According to DFT-r2SCAN, La2Pd6Au (P-3m1) has an energy of formation of -0.71 eV/atom.
According to DFT-r2SCAN, a disordered solid solution of ZnSn$_{0.625}$Ge$_{0.375}$P$_{2}$ (I-42d) has a mean nearest neighbour distances (Sn–P) of 2.51 Å and a mean nearest neighbour distances (Ge–P) of 2.36 Å.
According to DFT-r2SCAN, Li$_{2}$SrZn$_{4}$ (I4/mmm) has a shear modulus of 17 GPa and a Young's modulus of 45 GPa.
According to r²SCAN+rVV10, BiIn4SnS8 (R3m) has a mean Bader charge (Bi) of 1.39 e, a mean Bader charge (In) of 1.33 e, a mean Bader charge (Sn) of 1.05 e and a mean Bader charge (S) of -0.97 e.